{"compound": "wurtzite MgSe", "space_group": "P6₃mc", "method": "G0W0@HSE06", "smallest direct quasiparticle gap from G0W0 on top of HSE06 [eV]": 4.78, "difference between the lowest direct and fundamental band gaps (E_dir − E_g) from G₀W₀ on top of HSE06 [eV]": 0.00, "experimental value": "MgSe (zinc blende, F-43m): band gap = 4.05 eV (300 K)"}
{"compound": "K₂IrTlH₆ (potassium iridium thallium hydride)", "space_group": "Fm3̄m", "system": "start: HSE06", "method": "G0W0@HSE06", "smallest direct quasiparticle gap from G0W0 on top of HSE06 [eV]": 3.64, "difference between the lowest direct and fundamental band gaps (E_dir − E_g) from G₀W₀ on top of HSE06 [eV]": 0.03}
{"compound": "K3P7", "space_group": "R3m", "system": "start: HSE06", "method": "G0W0@HSE06", "smallest direct quasiparticle gap from G0W0 on top of HSE06 [eV]": 3.88, "difference between the lowest direct and fundamental band gaps (E_dir − E_g) from G₀W₀ on top of HSE06 [eV]": 0.14}
{"compound": "Cl1 I3 K2 Pd1", "space_group": "Amm2", "method": "G0W0@HSE06", "smallest direct quasiparticle gap from G0W0 on top of HSE06 [eV]": 3.03, "difference between the lowest direct and fundamental band gaps (E_dir − E_g) from G₀W₀ on top of HSE06 [eV]": 0.05}